DFT results

According to r2SCAN, ZrSnS3 [Pnma] has a rigidity modulus of 16 GPa and a Young modulus of 40 GPa.
At the HSE06 level, AgAl4Se7 [Pmn21] shows a magnitude of the largest Se magnetic moment within atomic spheres of 0.21 μ_B.
According to PBEsol, LuSc2InN4 [Pmmm] has an E_f of -1.42 eV atom⁻¹.
According to r2SCAN+rVV10, the (110) face of SrLa3Te4 [Cmmm] (terminated by a half-occupied layer of SrLa, with 2 Te beneath) has a surface formation energy of 1.03 J/m2.